Simulation summary

Compound & Symmetry & Theory & Result \\
\hline
Hf$_2$VN$_3$ & P$\bar{3}$m1, no. 164 & PET-OMAD-S (machine-learned potential) & conventional cell volume (6 atoms) 62.54 Å³ \\
SmFe2C2 & I4/mmm & PET-OMat-S (machine-learned potential) & conventional cell volume (10 atoms) 117.7 Å³ \\
Os$_4$Ir$_5$ & I4/mmm, no. 139 & DFT (r2SCAN) & conventional cell volume 254.3 Å³; number of formula units Z 2 \\
ZrNb$_9$ & P4/mmm, no. 123 & GFN1-xTB (tight binding) & conventional cell volume (Z = 1) 197.4 Å³ \\
CuCd$_2$InS$_4$ & I$\bar{4}$2m, no. 121 & DFT (r2SCAN) & conventional cell volume 371.5 Å³; number of atoms in the cell 16 \\
AlB$_3$As$_4$ & Imm2, no. 44 & r²SCAN+D3(BJ) & conventional cell volume 329.6 Å³; number of atoms in the cell 16; volume per atom 20.60 Å³ \\
CoSn2 & Cmce & DFT (r2SCAN) & conventional cell volume 451.9 Å³; number of atoms in the cell 24 \\
TaNb$_2$RuN$_4$ & Pmm2, no. 25 & DFT (PBEsol) & conventional cell volume (8 atoms) 83.57 Å³ \\
ScGaSiO$_5$ & P2$_1$/c, no. 14 & DFT (r2SCAN) & conventional cell volume 373.8 Å³; number of atoms in the cell 32 \\
LaAuSn & P6$_3$mc, no. 186 & DFT (r2SCAN) & conventional cell volume (12 atoms) 328.8 Å³ \\
NaAlP$_2$Se$_4$S$_2$ & P1, no. 1 & rVV10 & conventional cell volume 239.0 Å³; number of formula units Z 1 \\
CaBi$_6$O$_4$(PO$_4$)$_4$ & P$\bar{1}$, no. 2 & DFT (r2SCAN) & conventional cell volume 419.1 Å³; number of atoms in the cell 31 \\